Calculated properties

HSE06 with spin–orbit coupling run on CuInS₂ (R3m), electrons finished: Seebeck coefficient at room temperature and a carrier concentration of 1e+18 cm⁻³ = -67 μV/K, Seebeck coefficient at room temperature and a carrier concentration of 1e+19 cm⁻³ = -92 μV/K, Seebeck coefficient at room temperature and a carrier concentration of 1e+20 cm⁻³ = -31 μV/K
r²SCAN with spin–orbit coupling run on CaYCuSe₃ (Cmcm), holes finished: Seebeck coefficient at room temperature and a carrier concentration of 1e+18 cm⁻³ = 486 μV/K, Seebeck coefficient at room temperature and a carrier concentration of 1e+19 cm⁻³ = 294 μV/K, Seebeck coefficient at room temperature and a carrier concentration of 1e+20 cm⁻³ = 141 μV/K, Seebeck coefficient at room temperature and a carrier concentration of 1e+21 cm⁻³ = 50 μV/K
HSE06 with spin–orbit coupling run on Ca₅As₄ (Cmce), electrons finished: Seebeck coefficient at room temperature and a carrier concentration of 1e+18 cm⁻³ = -698 μV/K, Seebeck coefficient at room temperature and a carrier concentration of 1e+19 cm⁻³ = -500 μV/K, Seebeck coefficient at room temperature and a carrier concentration of 1e+20 cm⁻³ = -305 μV/K, Seebeck coefficient at room temperature and a carrier concentration of 1e+21 cm⁻³ = -115 μV/K
r²SCAN with spin–orbit coupling run on CuGaSeS (I212121), electrons finished: Seebeck coefficient at room temperature and a carrier concentration of 1e+18 cm⁻³ = -237 μV/K, Seebeck coefficient at room temperature and a carrier concentration of 1e+19 cm⁻³ = -86 μV/K, Seebeck coefficient at room temperature and a carrier concentration of 1e+20 cm⁻³ = -25 μV/K
HSE06 with spin–orbit coupling run on YAgF₄ (P4/mmm), holes (remark: The holes are so heavy that they may hop rather than move in bands, which the calculation assumes) finished: Seebeck coefficient at room temperature and a carrier concentration of 1e+18 cm⁻³ = 861 μV/K, Seebeck coefficient at room temperature and a carrier concentration of 1e+19 cm⁻³ = 662 μV/K, Seebeck coefficient at room temperature and a carrier concentration of 1e+20 cm⁻³ = 464 μV/K, Seebeck coefficient at room temperature and a carrier concentration of 1e+21 cm⁻³ = 263 μV/K
HSE06 with spin–orbit coupling run on Li(NH₃)I (Cmc2₁), holes finished: Seebeck coefficient at room temperature and a carrier concentration of 1e+18 cm⁻³ = 600 μV/K, Seebeck coefficient at room temperature and a carrier concentration of 1e+19 cm⁻³ = 403 μV/K, Seebeck coefficient at room temperature and a carrier concentration of 1e+20 cm⁻³ = 216 μV/K, Seebeck coefficient at room temperature and a carrier concentration of 1e+21 cm⁻³ = 79 μV/K
r²SCAN with spin–orbit coupling run on InSbSe₄ (P2/m), electrons (remark: The undoped crystal's own electrons and holes change the coefficient by 10 μV/K or more up to 10²⁰ per cm³ at 300 K, up to 10²⁰ at 600 K and up to 10²⁰ at 900 K, and the second set's often at heavier doping and lower temperature too. Those values, of which some even have their sign reversed, hang on the overlap, and on giving electrons and holes the same relaxation time. r2SCAN can close a real gap. HSE06 gives these bands a gap of 0.11 eV) finished: Seebeck coefficient at room temperature and a carrier concentration of 1e+18 cm⁻³ = 8 μV/K, Seebeck coefficient at room temperature and a carrier concentration of 1e+19 cm⁻³ = 7 μV/K, Seebeck coefficient at room temperature and a carrier concentration of 1e+20 cm⁻³ = -4 μV/K, Seebeck coefficient at room temperature and a carrier concentration of 1e+21 cm⁻³ = -26 μV/K
HSE06 with spin–orbit coupling run on PbZrO₃ (R3̄c), electrons finished: Seebeck coefficient at room temperature and a carrier concentration of 1e+18 cm⁻³ = -495 μV/K, Seebeck coefficient at room temperature and a carrier concentration of 1e+19 cm⁻³ = -300 μV/K, Seebeck coefficient at room temperature and a carrier concentration of 1e+20 cm⁻³ = -127 μV/K, Seebeck coefficient at room temperature and a carrier concentration of 1e+21 cm⁻³ = -50 μV/K